Calculated properties

We ran derived from AMSET without the carriers' screening of phonons (r2SCAN's bands fitted to HSE06's, with spin-orbit coupling), and from the phonons' Boltzmann equation (r2SCAN+rVV10) on RbLiTe in No. 129 and found that its peak figure of merit with holes at 600 K for the lattice scaled from 300 K is 0.1.